[r2SCAN+rVV10] Cl6 K2 La1 Rb1 [#146]: rubidium electric field gradient (Vzz) = 1.99 ×10²¹ V/m², ηQ(Rb) = 0.00, magnitude of e²qQ/h at the Rb site = 6.41 MHz, highest zero-field quadrupole resonance frequency of the Rb nuclei = 3.20 MHz, lanthanum electric field gradient (Vzz) = 1.32 ×10²¹ V/m², ηQ(La) = 0.00
[SevenNet-0 (machine-learned potential)] Mo1 Ta3 [#71]: volume per atom = 18 Å^3/atom